DFT results

r2SCAN+rVV10 with HSE06 band edges gives R-3m RbNdO2(10-14) on F-43m InAs(110) (remark: 4f levels left out) a valence offset (film less substrate) of -1.16 eV and a conduction offset (film less substrate) of 3.34 eV.
r2SCAN+rVV10 with HSE06 band edges predicts that R-3 CaSnO3(10-14) on I-42d CuInS2(110), fit 2 has a valence offset (film less substrate) of -2.54 eV and a conduction offset (film less substrate) of 1.08 eV.